{"formula": "tetragonal dihafnium nitride", "sg": "I41/amd, no. 141", "xc": "r²SCAN", "bulk modulus [GPa]": 191}
{"formula": "monoclinic KFeCr2O8", "sg": "C2/m, no. 12", "xc": "r2SCAN+U", "bulk modulus [GPa]": 32}
{"formula": "monoclinic MgNiGe2O6", "sg": "C2/c, no. 15", "xc": "r2SCAN+U", "bulk modulus [GPa]": 139}
{"formula": "trigonal MgIn4S7", "sg": "P-3m1, no. 164", "xc": "r2SCAN+rVV10", "bulk modulus [GPa]": 43}
{"formula": "Sr2CoIrSi2", "sg": "P-4m2", "xc": "r2SCAN+rVV10", "bulk modulus [GPa]": 43}
{"formula": "tetragonal PbB2S4", "sg": "I422, no. 97", "xc": "r²SCAN", "bulk modulus [GPa]": 52}
{"formula": "orthorhombic zirconium disilicide", "sg": "Cmcm, no. 63", "xc": "revPBE+D3", "bulk modulus [GPa]": 142}
{"formula": "Ta3WRe2C", "sg": "Fd-3m", "xc": "r²SCAN", "bulk modulus [GPa]": 301}
{"formula": "RhSb3", "sg": "Im-3", "xc": "PBE+D3", "bulk modulus [GPa]": 98, "lab value": "bulk modulus = 95 GPa (skutterudite, powder, 298 K, Birch fit below 10 GPa, B0' fixed at 6, high-pressure XRD)"}
{"formula": "tetragonal Fe2OsAl", "sg": "P42/mmc, no. 131", "xc": "r²SCAN", "bulk modulus [GPa]": 208}
{"formula": "rhombohedral ScGaO3", "sg": "R3c, no. 161", "xc": "r²SCAN", "bulk modulus [GPa]": 194}
{"formula": "orthorhombic KTiF4", "sg": "Pnma, no. 62", "xc": "r2SCAN+U", "bulk modulus [GPa]": 36}
{"formula": "Ba2NiPdIn4", "sg": "Amm2", "xc": "r²SCAN", "bulk modulus [GPa]": 46}
{"formula": "tetragonal LaCoGe", "sg": "P4/nmm, no. 129", "xc": "r²SCAN", "bulk modulus [GPa]": 62}
{"formula": "triclinic Ba5Hf2N6", "sg": "P-1, no. 2", "xc": "r²SCAN", "bulk modulus [GPa]": 62}
{"formula": "hexagonal Lu3Zn4Si2", "sg": "P-62m, no. 189", "xc": "GGA-PBEsol", "bulk modulus [GPa]": 98}
{"formula": "ScPt2", "sg": "C2/m", "xc": "r²SCAN", "bulk modulus [GPa]": 184}
{"formula": "Ba4InNbO8", "sg": "Cmmm", "xc": "r²SCAN", "bulk modulus [GPa]": 110}
{"formula": "LuSb2O4Cl", "sg": "P4/mmm", "xc": "MACE-MPA-0 (machine-learned potential)", "bulk modulus [GPa]": 84}
{"formula": "orthorhombic LaCu2Sn", "sg": "Pmmn, no. 59", "xc": "r²SCAN", "bulk modulus [GPa]": 78}
{"formula": "tetragonal Ca2Au4InAl3", "sg": "P-4m2, no. 115", "xc": "r²SCAN", "bulk modulus [GPa]": 85}
{"formula": "rhombohedral MgSbO3", "sg": "R-3, no. 148", "xc": "GGA-PBEsol", "bulk modulus [GPa]": 147}
{"formula": "SrCaSn2O6", "sg": "Pmc21", "xc": "r²SCAN", "bulk modulus [GPa]": 163}
{"formula": "rhombohedral CaCu2Sn", "sg": "R-3m, no. 166", "xc": "PET-MAD-S 1.6 (machine-learned potential)", "bulk modulus [GPa]": 55}